With r2SCAN, we obtain for CaAuZn2Al (space group Imm2) a calculated band gap with SOC of 0.00 eV. With r2SCAN, we obtain for Sc2C (space group Fd-3m) a σ_abs/V for a small spherical nanoparticle in water at λ = 400–700 nm of 21 μm²/μm³ and a σ_abs/V for a small spherical nanoparticle in water at λ = 700–1350 nm of 6.1 μm²/μm³. With PET-OMat-S (machine-learned potential), we obtain for NbIrCoAl (space group F-43m) a lowest zone-center optical phonon frequency (negative if imaginary) of 145.1 cm-1. With r2SCAN, we obtain for Nd2HfS5 (space group Pnma) a one-dimensional r.m.s. amplitude of vibration of neodymium atoms at 0 K of 0.035 Å, a one-dimensional r.m.s. amplitude of vibration of hafnium atoms at 0 K of 0.032 Å and a one-dimensional r.m.s. amplitude of vibration of sulfur atoms at 0 K of 0.049 Å. Calculations on C15 TiFe2 with r2SCAN yield a ⟨q_Bader⟩(Ti) of 1.28 e and a ⟨q_Bader⟩(Fe) of -0.64 e. With PBEsol, we obtain for NaAg3HfS4 (space group P-42m) an average volume per atom of 23.7 A^3/atom. With AM05, we obtain for BaCa4Cd (space group P4/mmm) (+3% biaxial strain in the (001) plane, other dimensions held) (remark: without LO-TO splitting) a maximum zone-center phonon frequency (no LO-TO splitting) of 167 cm-1. With r2SCAN, we obtain for AgGeSbO5 (space group C2/c) an average volume per atom of 12.7 A^3/atom.